Calculated properties

With r²SCAN+U+rVV10, we obtain for V3OF11 in P21 an effective hole mass in the layer plane of 7.8 m0, a hole density-of-states effective mass of 19 m0, a N_v at 300 K of 2.2e+21 cm^-3, an E(VB) − E(VB−1) in the spin channel of the valence-band maximum of 0.00 eV and an energy offset to the valence-band maximum of the other spin channel of 0.00 eV.

With r²SCAN+U+rVV10, we obtain for iron(II) perrhenate (FeRe2O8) in No. 12 an effective hole mass in the layer plane of 3.2 m0, a hole density-of-states effective mass of 11 m0, a N_v at 300 K of 9.4e+20 cm^-3, an E(VB) − E(VB−1) in the spin channel of the valence-band maximum of 2.41 eV and an energy offset to the valence-band maximum of the other spin channel of 1.65 eV.

With r²SCAN+U+rVV10, we obtain for BiMnCl6 in C2 an effective hole mass in the layer plane of 3.1 m0, a hole density-of-states effective mass of 2.9 m0, a N_v at 300 K of 1.3e+20 cm^-3, an E(VB) − E(VB−1) in the spin channel of the valence-band maximum of 0.16 eV and an energy offset to the valence-band maximum of the other spin channel of 0.33 eV.

With r²SCAN+U+rVV10, we obtain for Br6ISV3 in No. 8 an effective hole mass in the layer plane of 4.0 m0, a hole density-of-states effective mass of 4.7 m0, a N_v at 300 K of 2.5e+20 cm^-3, an E(VB) − E(VB−1) in the spin channel of the valence-band maximum of 0.02 eV and an energy offset to the valence-band maximum of the other spin channel of 0.45 eV.